crystal & symmetry & case & method & remark & result & experiment \\
\hline
PdAl2 & Fm-3m & - & DFT-LDA & - & formation energy -0.66 eV/atom & - \\
kalsilite (AlKO4Si) & P6_3, #173 & - & r²SCAN & - & potassium electric field gradient (V_zz) -1.17 ×10²¹ V/m²; K-site field-gradient asymmetry parameter 0.00; absolute value of the nuclear quadrupole coupling constant of potassium 1.71 MHz; highest-frequency K NQR line 0.856 MHz; aluminum electric field gradient (V_zz) 0.40 ×10²¹ V/m²; Al-site field-gradient asymmetry parameter 0.00 & - \\
Bi2CuKS4 & Cmc2_1, #36 & Sn substituting for Bi (Sn_Bi), 4a site (0, 0.35, 0.21), most favorable growth conditions for the defect & r²SCAN with HSE06 band edges & further charges may be stable & defect formation energy at the valence band maximum (q = +1) 0.14 eV; defect formation energy at the valence band maximum (q = -1) 1.65 eV & - \\
Ba2CaO6Pd3 & Fmmm, #69 & Ba vacancy defect (Vac_Ba), Wyckoff position 8h (0, 0.23, 0), at the chemical potential limit most favourable to the defect & r²SCAN with HSE06 band edges & further charges may be stable & defect formation energy E^f for a mid-gap Fermi level 1.10 eV & - \\
InSnZr & Cmcm, #63 & - & r²SCAN+SOC & - & near-Fermi-level density of states (DOS, window half-width ≈ 0.2 eV) 0.480 states/eV per atom & - \\
InGa3NP2As & Pmm2 & +3% biaxial strain in the (001) plane & r²SCAN & - & lattice constant a 3.945 angstrom; lattice parameter b 7.820 angstrom; cell parameter along the c axis 5.196 angstrom; density 4.920 g/cm3; mean nearest-neighbour (NN) spacing 2.212 angstrom; distance from gallium to the closest atom in its first coordination shell 1.985 angstrom & - \\
erniggliite (As2S6SnTl2) & - & free carriers (electrons) & r²SCAN+SOC & - & largest ratio of power factor to scattering time at 300 K 2.7 ×10¹⁰ W/(m K² s); largest ratio of power factor to scattering time at 600 K 7.6 ×10¹⁰ W/(m K² s); largest ratio of power factor to scattering time at 900 K 14 ×10¹⁰ W/(m K² s) & - \\
C5H7FO4 & P2_1/c, #14 & - & r²SCAN+rVV10 & - & theoretical minimum direct energy gap 5.28 eV & - \\
copper monoxide & P4_2/mmc, #131 & - & r²SCAN and PBEsol+U & - & frequency of the highest polar LO mode 597 cm⁻¹ & - \\
CdKN3O6 & R3, #146 & free holes & HSE06+SOC & - & Seebeck coefficient at 300 K and a carrier concentration of 1e+18 cm⁻³ 716 μV K⁻¹; Seebeck coefficient at 300 K and a carrier concentration of 1e+19 cm⁻³ 517 μV K⁻¹; Seebeck coefficient at 300 K and a carrier concentration of 1e+20 cm⁻³ 319 μV K⁻¹; Seebeck coefficient at 300 K and a carrier concentration of 1e+21 cm⁻³ 122 μV K⁻¹ & - \\
MgB4 (100) with a SrSiO3 (10-1) overlayer & - & - & r²SCAN+rVV10 & - & ideal work of separation 0.73 J/m²; d_min (film–substrate) 1.46 angstrom & - \\
WMoOsB & Cmc21 & (010) surface & r²SCAN & - & surface energy per unit area 2.80 J/m² & - \\
aluminium nitride & Fm-3m, #225 & - & r²SCAN & - & bulk elastic modulus 276 GPa & bulk modulus 221 GPa (rock-salt, high-pressure phase, zero-pressure value, energy-dispersive XRD) \\
NiPtRuTi & Pmmm, #47 & - & r²SCAN & - & bare Drude plasma energy 4.71 eV; smallest principal value of unscreened ħω_p 4.04 eV; lowest volume plasmon energy E_p 22.46 eV; percentage of solar radiation absorbed by an opaque slab 36 %; visible light transmittance of a 10 nm film 8 %; width of the photon-energy range with hyperbolic dispersion 0.00 eV & - \\
non-crystalline Se69As31 & - & - & r²SCAN+rVV10 & a learned potential made the glass & c_v (harmonic, 500 K) 0.315 J/(g K); c_v (harmonic, 600 K) 0.317 J/(g K) & - \\
Ag3CuTi4Zr4 & I4mm, #107 & - & GGA-PBEsol & - & atomic volume 18.1 Å³ per atom & - \\
GeHfRu & P-62m, #189 & - & r²SCAN & - & resistivity–mean free path product along the worst axis 58.0 ×10⁻¹⁶ Ω m² & - \\
La6N2SSe3 & C2/m, #12 & - & r²SCAN & - & reflectance at a wavelength of 450 nm 19 %; reflectance at a wavelength of 550 nm 9 %; reflectance at a wavelength of 633 nm 15 %; reflectance at a wavelength of 650 nm 23 % & - \\
Ta2Ni3S8 & Pbam & Ta vacancy, in the growth that favours it most & r²SCAN with HSE06 band edges & further charges may be stable & defect formation energy E^f for a mid-gap Fermi level 3.11 eV & - \\
FeGa3Sc4 (110) & P4/mmm, #123 & thickness t = 9.1 Å & r²SCAN & - & near-Fermi-level density of states (DOS, window half-width ≈ 0.2 eV) 0.600 states/eV per atom; spin polarisation of the electronic states near the Fermi level 4.68 %; max. atomic spin moment m_s 2.865 μ_B & - \\
BeO & P42/mnm & - & GLLB-SC & - & harmonic mean of the directional hole effective masses 1.309 m₀ & - \\
silicon monoselenide & C2, #5 & - & r²SCAN+rVV10 & has imaginary modes & min. phonon freq. (imag. as negative) -22 cm⁻¹ & - \\
CaCl4Na2 & Cmmm, #65 & - & HSE06+BSE & - & exciton binding energy (lowest direct state) 1.033 eV; lowest dipole-allowed exciton energy 5.804 eV; real part of the complex refractive index at 589 nm with excitonic effects 1.746 & - \\
In2Pd9Ti & P4/mmm, #123 & - & r²SCAN & - & ε″ (interband, 3 eV) 16; ε″ (interband, 5 eV) 5.4 & - \\
Hf3Sc/amorphous HfSiO4 & - & - & r²SCAN with HSE06 band edges & a learned potential made the glass; doubtful & Φ_Bp 4.77 eV & - \\
Y3Ge5/Si (111) interface & - & - & r²SCAN with HSE06 band edges & - & Φ_Bn 0.162 eV; Φ_Bp 0.957 eV & - \\
BCrMo & P4/nbm, #125 & superlattice period 2 + 2 & r²SCAN+rVV10 & - & formation energy -0.25 eV/atom & - \\
amorphous Y30Al26Ta26Ba18 oxide & - & - & r²SCAN+rVV10 & a learned potential made the glass & density 5.681 g/cm3; modulus of elasticity 84.5 GPa; average cation coordination 5.91; mean bond distance 2.240 angstrom; formation energy per atom (E_form) -3.39 eV/atom & - \\
diindium selenide & P-3m1, #164 & - & r²SCAN+rVV10 & - & reflectance at a wavelength of 450 nm 60 %; reflectance at a wavelength of 550 nm 62 %; reflectance at a wavelength of 633 nm 53 %; reflectance at a wavelength of 650 nm 52 % & - \\
scheelite-type yttrium vanadate & - & -4.5% uniaxial strain parallel to [001] & rSCAN & - & elastic strain energy 14.35 meV/atom; axial stress under uniaxial loading (tensile positive) -8.609 GPa & - \\
orthorhombic ZnSiN2 & Pna21 & - & r²SCAN & - & E above hull 0.0 meV/atom; atomization energy per atom 4.90 eV/atom; density 4.91 g/cm3 & - \\
La5OSi3 (100) & I4/mcm, #140 & terminated by 2 La over Si & r²SCAN & - & surface energy per unit area 0.79 J/m² & - \\